Simulation summary

| Compound | Space group | Case | Theory | Result |
|---|---|---|---|---|
| Cu9Sc5Se12 | Cm | temperature: 300 | r²SCAN+rVV10 | lattice thermal conductivity in its best direction at 300 K by the Boltzmann equation in r2SCAN 1.05 W/(m K); mean lattice thermal conductivity with one isotope of each element at 300 K by the Boltzmann equation in r2SCAN 0.98 W/(m K); share of the heat-carrying phonons' scattering that is by four-phonon collisions at 300 K by the Boltzmann equation in r2SCAN 21.5 %; free path beyond which half of the heat is carried at 300 K by the Boltzmann equation in r2SCAN 20.2 nm; lattice thermal conductivity along a at 300 K by the Boltzmann equation in r2SCAN 1.05 W/(m K); lattice thermal conductivity along b at 300 K by the Boltzmann equation in r2SCAN 0.99 W/(m K) |
| Ag1 Cu1 Te3 Ti1 | #12 | - | r²SCAN+rVV10 | electrons per atom (filled shells, Te 5s) 1.8; band centre from the valence band top (filled shells, Te 5s) -11.59 eV; electrons per atom (filled shells, Te 5p) 4.5; band centre from the valence band top (filled shells, Te 5p) -3.11 eV |
| I1 Na1 Ni2 O6 | #146 | - | r²SCAN+U | mean Bader charge (Na) 0.88 e; mean Bader charge (Ni) 1.35 e; mean Bader charge (I) 3.57 e; mean Bader charge (O) -1.19 e |
| lanthanum orthoferrite | #74 | - | r²SCAN+U | electron density of states mass 18 m_e; effective density of conduction states at 300 K 1.9e+21 per cm³; distance to the next conduction band of its spin 0.00 eV; hole mass 0.92 m_e; hole density of states mass 1.7 m_e; effective density of valence states at 300 K 5.8e+19 per cm³ |